Sc3Cu4 (I4/mmm) | MACE-MPA-0 (machine-learned potential) | compression modulus 79 GPa
HoPd2Ge (#62) | r2SCAN meta-GGA | compression modulus 131 GPa
L12 NbZn3 (#221) | r²SCAN+rVV10 | compression modulus 141 GPa
ThAu2Si2 (#139) | r2SCAN meta-GGA | compression modulus 137 GPa
zinc metagermanate ilmenite | r2SCAN meta-GGA | compression modulus 196 GPa
ordered K1.5Na0.5PO3F (#164) | r2SCAN meta-GGA | compression modulus 38 GPa
Ti2NbP2 (#127) | r2SCAN meta-GGA | compression modulus 165 GPa
Ti2Ir2Co2MgGa (#115) | PET-OMat-S (machine-learned potential) | compression modulus 180 GPa